| crystal | space group | theory | avg. Bader vol. (Fr) [Å³] | avg. Bader vol. (Rb) [Å³] | avg. Bader vol. (Si) [Å³] | avg. Bader vol. (F) [Å³] |
|---|---|---|---|---|---|---|
| tetragonal FrRb2SiF7 | P4/mbm | r2SCAN | 36.8 | 25.2 | 2.3 | 14.9 |